SrPdAuSi2 (I-4m2) was studied in r2SCAN meta-GGA, where its conventional cell volume (Z = 2) equals 191.0 Å³.
Within vdW-DF-cx, ScPt2Ga (I4/mmm) is found to have a unit cell volume (8 atoms) of 126.2 Å³.
Cs3RbHf2O6 (Ama2) was studied in r2SCAN meta-GGA, where its volume of the unit cell equals 1008 Å³ and its number of formula units Z equals 4.
NaRhO2 (R-3m) was studied in MACE-MPA-0 (machine-learned potential), where its unit cell volume (hexagonal axes, 12 atoms) equals 164.6 Å³.
Within HSEsol, TiW5Sb2 (P-4m2) is found to have a conventional cell volume (Z = 1) of 129.2 Å³.
Within SevenNet-0 (machine-learned potential), HfTi5Sn2O (Cm) is found to have a unit cell volume of 301.0 Å³ and a number of atoms in the cell of 18.
NaMg14Nb (P-6m2) was studied in SCAN, where its unit cell volume (Z = 1) equals 356.1 Å³ and its volume per atom equals 22.25 Å³.
cotunnite-type ZrO2 (Pnma) was studied in DFT (PBE), where its volume of the conventional unit cell (Z = 4) equals 124.0 Å³.